{"compound": "FrCs3H4O4", "space_group": "P1, no. 1", "method": "HSE06", "atomic volume [Å³/atom]": 19.8}
{"compound": "Cd2HfO4", "space_group": "Cmmm, no. 65", "method": "PBEsol", "atomic volume [Å³/atom]": 13.6}
{"compound": "CsNaSn2Br6", "space_group": "R3", "method": "r²SCAN+rVV10", "atomic volume [Å³/atom]": 36.5}
{"compound": "Hf3Zn", "space_group": "P4/mmm, no. 123", "method": "optPBE-vdW", "atomic volume [Å³/atom]": 20.5}